rock salt YS by B3LYP => Debye temperature 346 K [measured: Debye temperature = 387 K (NaCl structure, from elastic constants, from measured elastic constants)]